Cu4HfY (P4/mmm, #123) was studied in PET-OMAD-S (machine-learned potential), where its unit-cell volume (6 atoms) equals 94.21 Å³.
Within DFT-PBEsol, VGeP (P4/nmm, #129) is found to have a cell volume (6 atoms) of 83.24 Å³.
Within DFT-PBEsol, Ga4AlNAs4 (R3m, #160) is found to have a unit cell volume (hexagonal axes) of 602.4 Å³, a number of atoms in the cell of 30 and a volume per atom of 20.08 Å³.
Re4CN (P-6m2) was studied in DFT-r2SCAN, where its cell volume V equals 68.82 Å³ and its number of formula units Z equals 1.